Crystal, Symmetry, Theory, Refractive index n (λ → ∞), High-frequency dielectric constant, RI at 589 nm, Birefringence Δn at long wavelengths, Birefringence at 589 nm, Abbe number V_d
CuZn(SO4)2, C2/m, r2SCAN shifted to the HSE06 gap, 1.71, 2.94, 1.74, 0.058, 0.069, 35